Calculated properties

When a PbFI/WSe2 heterobilayer is calculated with r2SCAN+rVV10, the Eb is 12.8 meV/Å², the interlayer spacing is 3.69 Å and the interface dipole energy is -0.0744 eV.